Calculated properties

Within r2SCAN+rVV10, orthorhombic potassium gold sulfide KAuS [No. 63] is found to have a 1D u_rms(K) at 0 K of 0.067 Å, a 1D u_rms(Au) at 0 K of 0.042 Å and a 1D u_rms(S) at 0 K of 0.059 Å.

Within r²SCAN, trigonal Li2SrSiO4 [No. 152] is found to have a 1D u_rms(Li) at 0 K of 0.078 Å, a 1D u_rms(Sr) at 0 K of 0.039 Å, a 1D u_rms(Si) at 0 K of 0.041 Å and a 1D u_rms(O) at 0 K of 0.056 Å.

Within r²SCAN, orthorhombic strontium niobium oxide SrNb8O14 [No. 55] is found to have a 1D u_rms(Sr) at 0 K of 0.049 Å, a 1D u_rms(Nb) at 0 K of 0.031 Å and a 1D u_rms(O) at 0 K of 0.054 Å.

Within r²SCAN, tetragonal technetium silicide Tc5Si3 [No. 140] is found to have a 1D u_rms(Tc) at 0 K of 0.034 Å and a 1D u_rms(Si) at 0 K of 0.047 Å.